First-principles data

Compound & Symmetry & Functional & Result \\
\hline
Pr6GeN4 & Cmcm & r²SCAN & unit cell volume 912.6 Å³; number of atoms in the cell 44 \\
CeAu2Ge2 & C2/m & r²SCAN & volume of the unit cell (Z = 2) 206.7 Å³ \\
tetragonal InTlF$_{3}$ & I4/mmm & r²SCAN+rVV10 & cell volume V 363.4 Å³; number of atoms in the cell 20 \\
TaN & P63/mmc & PBEsol & unit cell volume (Z = 2) 42.48 Å³ \\
monoclinic MoNbS$_{2}$Se$_{2}$ & Cm & rev-vdW-DF2 & cell volume 239.6 Å³; number of formula units Z 2 \\
HAsO3 & Cm & r²SCAN & unit cell volume (20 atoms) 194.0 Å³; volume per atom 9.700 Å³ \\
monoclinic Li$_{2}$H$_{2}$SO$_{5}$ & P2$_{1}$ & PBE+D3(BJ) & cell volume (Z = 2) 202.1 Å³ \\
orthorhombic Hg$_{3}$MgS$_{3}$Te & Pmn2$_{1}$ & r²SCAN+D4 & unit-cell volume 432.5 Å³; number of atoms in the cell 16 \\
orthorhombic SnBiNaS$_{4}$ & Pnma & r²SCAN & unit cell volume (Z = 4) 658.3 Å³; volume per atom 23.51 Å³ \\
In2GaAlAs4 & Pmm2 & PBE+D4 & volume of the conventional unit cell 203.7 Å³; number of atoms in the cell 8 \\
Zr2Nb2AlGa & P4mm & r²SCAN & cell volume 115.1 Å³; number of formula units Z 1; volume per atom 19.18 Å³ \\
hexagonal V$_{2}$CSb & P6$_{3}$/mmc & PBEsol & unit cell volume 105.6 Å³; number of formula units Z 2 \\
Cd5SeTe4 & R3m & PBE+D3 & volume of the unit cell (hexagonal axes) 1010 Å³; number of formula units Z 3 \\
Cs2NpO4 & I4/mmm & r²SCAN+U & volume of the unit cell (14 atoms) 286.4 Å³; volume per atom 20.46 Å³ \\
monoclinic AuPdSrSiGe & C2 & r²SCAN+SOC & cell volume 197.5 Å³; number of formula units Z 2 \\
cubic HgRbKTe & F$\bar{4}$3m & r²SCAN & unit cell volume (16 atoms) 607.5 Å³ \\
diamond cubic Si & Fd$\bar{3}$m & r²SCAN & unit-cell volume 161.0 Å³; number of atoms in the cell 8 \\
rhombohedral Ga$_{2}$Al$_{2}$ScN$_{5}$ & R3m & r²SCAN & unit-cell volume (hexagonal axes) 347.4 Å³; number of atoms in the cell 30 \\
AuNbN2 & R-3m & PBEsol & volume of the unit cell (hexagonal axes) 156.9 Å³; number of atoms in the cell 12; volume per atom 13.07 Å³ \\
M'-TaYO$_{4}$ & - & LDA & cell volume 141.1 Å³; number of formula units Z 2; volume per atom 11.75 Å³ \\
cubic Ta$_{63}$ScN$_{64}$ & Fm$\bar{3}$m & r²SCAN & conventional cell volume (512 atoms) 5478 Å³ \\
monoclinic TlCaI$_{3}$ & P2$_{1}$/m & vdW-DF3-opt1 & volume of the unit cell (10 atoms) 399.2 Å³ \\
orthorhombic Ga$_{3}$InPAs$_{3}$ & Amm2 & PET-MAD-S 1.6 (machine-learned potential) & unit cell volume 377.1 Å³; number of formula units Z 2; volume per atom 23.57 Å³ \\
monoclinic Ga$_{3}$PTe$_{3}$ & Cm & r²SCAN+rVV10 & cell volume V 382.8 Å³; number of atoms in the cell 14 \\
monoclinic Ti$_{3}$CN$_{2}$ & C2/m & PBEsol & unit cell volume 227.8 Å³; number of formula units Z 4; volume per atom 9.493 Å³ \\
GaNb4S8 & F-43m & HSEsol & unit cell volume (52 atoms) 968.2 Å³ \\
monoclinic Pt$_{2}$RbB$_{2}$ & C2/m & PBEsol & unit cell volume 208.4 Å³; number of formula units Z 2 \\
orthorhombic GaPd$_{2}$ & Pnma & r²SCAN+D3 & cell volume 172.0 Å³; number of atoms in the cell 12 \\
hexagonal Pt$_{6}$WTa & P$\bar{6}$m2 & PBEsol & volume of the conventional unit cell (Z = 1) 121.8 Å³; volume per atom 15.22 Å³ \\
tetragonal NiLaGe$_{3}$ & I4mm & PBEsol & volume of the unit cell 183.2 Å³; number of formula units Z 2; volume per atom 18.32 Å³ \\
tetragonal Al$_{4}$V$_{2}$Hf & I4/mmm & r²SCAN & volume of the unit cell 221.2 Å³; number of atoms in the cell 14 \\
monoclinic VK$_{2}$OF$_{5}$ & Cm & r²SCAN & unit cell volume (Z = 2) 295.7 Å³ \\